Compound  Symmetry  Case  Theory  Remark  Result  expt.
Sr<sub>6</sub>PN<sub>2</sub>F<sub>3</sub>  C2/m  -  r2SCAN  -  electron density-of-states effective mass 0.39 m_0; electron effective density of states (Nc) at room temperature 6.1e+18 per cm³; splitting between the lowest and second-lowest conduction bands 1.59 eV; hole effective mass 5.8 m_0; m*<sub>DOS</sub>,h 5.2 m_0; N<sub>v</sub> at room temperature 3e+20 per cm³  -
CuCoBrCl<sub>3</sub>  P1  -  r2SCAN+U+rVV10  -  EFG tensor eigenvalue V<sub>zz</sub> for Cu -13.2 ×10²¹ V/m²; EFG asymmetry parameter η at the Cu site 0.09; abs(C<sub>Q</sub>) for Cu 70.0 MHz; maximum copper nuclear quadrupole resonance (NQR) frequency 35.0 MHz; EFG tensor eigenvalue V<sub>zz</sub> for Co 2.58 ×10²¹ V/m²; EFG asymmetry parameter η at the Co site 0.26  -
CrCu5  P4/mmm  on the lattice of CrNi5  r2SCAN  -  minimum optical phonon frequency ω<sub>min</sub> at the Γ point (imaginary modes negative) 113.5 cm⁻¹  -
MgPb<sub>4</sub>SSe<sub>4</sub>  I4/m  under biaxial strain of -1% in the (001) plane  PBEsol  -  calculated bandgap 0.6 eV  -
BaCaMgP<sub>2</sub>  Cmc2<sub>1</sub>  -  HSE06 + SOC  -  σ<sub>a</sub>/τ (undoped, 900 K) 0.0016 ×10¹⁸ per Ω m s; intrinsic b-axis conductivity normalised by the relaxation time τ at 900 K 0.00035 ×10¹⁸ per Ω m s; relaxation-time-normalized electrical conductivity of the undoped crystal parallel to the c axis at 900 K 0.0012 ×10¹⁸ per Ω m s  -
MnPtRhO<sub>6</sub>  P-31c  -  r2SCAN  -  Mn 3d PDOS at E<sub>F</sub> (states/eV/Mn atom) 0.13; Pt 5d PDOS at E<sub>F</sub> (states/eV/Pt atom) 0.35; Rh 4d PDOS at E<sub>F</sub> (states/eV/Rh atom) 1.10; O 2p PDOS at E<sub>F</sub> (states/eV/O atom) 0.26  -
Mg<sub>6</sub>SSe<sub>2</sub>Te<sub>3</sub>  Pm  under biaxial strain of -2.4% in the (100) plane  HSE06  -  calculated E<sub>g</sub>^dir 2.775 eV  -
Sr<sub>3</sub>(AsO<sub>4</sub>)<sub>2</sub>  R-3m  -  TASK  -  TASK-calculated energy separation between the lowest direct gap and the fundamental gap 0.07 eV  -
VIr<sub>2</sub>Ga  Fm-3m  -  MS-PBEl  -  total magnetic moment per atom 0.5 μ_B/atom  -
CaSn<sub>3</sub>S<sub>4</sub>  Pm  -  r2SCAN+rVV10  -  formation energy relative to the convex hull 56 meV atom⁻¹; cohesive energy (E<sub>coh</sub>) 4.07 eV per atom; theoretical density 4.53 g/cm^3; formation energy E<sub>f</sub> calculated with spin–orbit coupling (SOC) -0.949 eV per atom  -
Pt<sub>2</sub>Pd<sub>7</sub>(10-10) surface  P-62m  6.6 Å thick film  HSE06  -  calculated bandgap 0.0 eV  -
Cu4SiP8  I41/a  -  derived from HSE06, and from the study of doping limits (r2SCAN+rVV10, against HSE06's band edges)  -  separation of the n-type and p-type Fermi-level pinning energies 1.28 eV  -
ZnO-In<sub>2</sub>O<sub>3</sub>-SiO<sub>2</sub> glass (molar ratio 60.8:17:22.2)  -  -  r2SCAN+rVV10  a learned potential made the glass  mass per unit volume 5.37 g/cm^3  -
Ba<sub>2</sub>CuGa<sub>3</sub>Ge<sub>4</sub>  P-4m2  -  r2SCAN  -  shear modulus G 24.6 GPa; elastic modulus 64.9 GPa; Poisson's ratio 0.32; theoretical density 6.32 g/cm^3; bulk modulus 59.8 GPa; Ranganathan–Ostoja-Starzewski anisotropy index 5.2  -
AgAuS<sub>2</sub>  C2/m  -  HSE06+D3(BJ)  doubtful: it includes the strain energy of another functional's geometry  ΔH<sub>f</sub> -0.1 eV per atom  -
HfMoSeTe<sub>3</sub>  P-6m2  -  r2SCAN+rVV10  -  theoretical density 7.615 g/cm^3; nearest-neighbor distance averaged over all atoms 2.756 Å; cell length a 3.659 Å; lattice parameter c 27.69 Å; average distance from the Hf site to its 6 nearest neighbors 2.766 Å  -
M-type hexaferrite SrFe<sub>12</sub>O<sub>19</sub>  -  -  r2SCAN+U  -  theoretical density 5.07 g/cm^3; formation energy ΔE<sub>cp</sub> relative to the most competing phases 1 meV atom⁻¹  density = 5.13 g/cm³ (magnetoplumbite (M-type), theoretical (full) density of single crystal)
Sc3Au2Ga3  Cmcm  -  r2SCAN  -  density of states at the Fermi level 0.47 per eV per atom  -
Eu<sub>2</sub>MgH<sub>6</sub>  P-3m1  -  r2SCAN+U  -  average europium spin moment with its induced spin polarisation included 7 Bohr magnetons  -
La8IrIn2  C2/m  -  r2SCAN  -  second-order elastic constant C<sub>46</sub> 2.4 GPa  -
In2TeS4  I4/m  -  r2SCAN+rVV10 shifted to the HSE06 gap  -  calculated absorption onset energy minus bandgap 0.43 eV; lowest photon energy with direct absorption coefficient α<sub>dir</sub> ≥ 10 μm⁻¹ 2.95 eV; 589 nm absorption coefficient due to k-conserving transitions 0.00 per μm; η<sub>max</sub> of an ideal 0.5 μm thick solar cell (direct transitions only) 6.2 %  -
Ta<sub>2</sub>Nb<sub>7</sub>  C2/m  under 8 GPa pressure  HSE12s  -  cell volume per atom 17 Å³/atom  -
Y<sub>2</sub>Ir<sub>2</sub>O<sub>7</sub>  Fd-3m  -  r2SCAN  -  binding energy per atom relative to free atoms (SOC included) 6.04 eV per atom  -
RuPdZnSn  Pmmm  -  r2SCAN  -  ħω_p 4.77 eV; rms electron group velocity at E<sub>F</sub> 5.95 ×10⁵ m/s; ρ<sub>0λ</sub> product 14.8 ×10⁻¹⁶ Ω m²; lowest plasma frequency ω<sub>p</sub> 4.51 eV; max. plasma freq. 5.18 eV; resistivity × MFP along the best axis 14.2 ×10⁻¹⁶ Ω m²  -